Calculated properties

Formula & Case & Method & Remark & Standard deviation of the (0/-1) trap level above E_V among sites [eV] \\
\hline
non-crystalline SiO (atomic ratio Si:O = 33.3:66.7) & substitutional C impurity at the Si site & HSE06 & this method failed its lab check; a learned potential made the glass; HSE06 spreads holes too much in silica; often metastable & 0.54 \\